Computed values

Crystal & Space group & Method & DOS at EF [per eV per atom] \\
\hline
Y2W4Ni3C3 & C2/c, no. 15 & r2SCAN meta-GGA & 0.58 \\